According to r²SCAN, MgPt2In2 (Pmmn) has a resistivity times mean free path along worst axis of 15.2 ×10⁻¹⁶ Ω m². At the r2SCAN+rVV10 level, orthorhombic Na$_5$NbS$_4$Cl$_2$ (Amm2, orthorhombic) shows an electrons per atom (filled shells, Nb 4d) of 3.8, an electrons per atom (filled shells, S 3p) of 4.8, a band centre from the valence band top (filled shells, S 3p) of -1.47 eV, an electrons per atom (filled shells, Cl 3p) of 5.8 and a band centre from the valence band top (filled shells, Cl 3p) of -2.28 eV. At the r²SCAN level, orthorhombic Mn$_4$BiSb$_3$ (Pmm2, orthorhombic) shows a states at the Fermi level per eV per atom of its element (Mn 3d) of 0.39, a states at the Fermi level per eV per atom of its element (Bi 6s) of 0.013, a states at the Fermi level per eV per atom of its element (Bi 6p) of 0.30, a states at the Fermi level per eV per atom of its element (Sb 5s) of 0.023 and a states at the Fermi level per eV per atom of its element (Sb 5p) of 0.32. According to r2SCAN+rVV10 shifted to the HSE06 gap, RbTlRe2O8 (P-3m1) has a refractive index at long wavelengths of 1.78, an electronic permittivity of 3.18, a refractive index at 589 nm of 1.83, a birefringence at long wavelengths of 0.005, a birefringence at 589 nm of 0.010 and a Abbe number of 25. According to r²SCAN, a (001) slab of monoclinic Pd$_5$Ge (C2/m, monoclinic) (Pd-terminated, with Pd and Ge beneath) has a work function of 4.63 eV. At the r²SCAN level, orthorhombic Ca$_3$GaP$_3$ (Cmce, orthorhombic) (at 300 K) shows a frequency below which heat is carried in 100 nm grains (50%) of 56 cm-1 and a frequency below which heat is carried in 100 nm grains (90%) of 174 cm-1. According to MACE-MPA-0 (machine-learned potential), orthorhombic CsAlTe$_2$ (Immm, orthorhombic) (at 4 GPa) has a volume of 34.7 Å³/atom. At the HSE level, As vacancy in SiAsTe3 (R-3) (remark: From another starting structure this defect rearranged the whole cell, so a lower form exists, its energies are upper limits, and its levels may be wrong) shows a transition level above valence band (0/-1) of 0.00 eV, a transition level below conduction band (0/-1) of 1.03 eV, a transition level above valence band (-1/-2) of 0.02 eV, a transition level below conduction band (-1/-2) of 1.01 eV, a transition level above valence band (-2/-3) of 0.04 eV and a transition level below conduction band (-2/-3) of 0.98 eV. According to r2SCAN+rVV10, cubic Fe$_{13}$Ge$_3$ (Pm$\bar{3}$m, cubic) has a density of states within about 0.4 eV of the Fermi level of 0.646 states/eV per atom, a spin polarisation near the Fermi level of -43.04 % and a largest spin moment on one atom of 2.863 μB. At the r²SCAN level, tetragonal HfTi$_3$Sb$_2$ (I4mm, tetragonal) shows a width of hyperbolic range of 0.00 eV and a mean interband ε2 from 800 to 2500 nm of 34. At the r²SCAN level, tetragonal Hf$_2$NbCu (P4/mmm, tetragonal) shows a computed band gap of 0.00 eV. At the r2SCAN+rVV10 level, a (20$\bar{2}$1) slab of hexagonal SrPd$_5$ (P6/mmm, hexagonal) shows a work function of 4.04 eV.